* La5Se7 in C2/m, No. 12: r2SCAN spectral width of the transparent region above the lowest plasmon frequency 0.92 eV, spectral bandwidth of optical hyperbolicity 0.33 eV, C*ab 6, CIELAB L* 54, a* value 0.00, b* component in CIE L*a*b* color space -6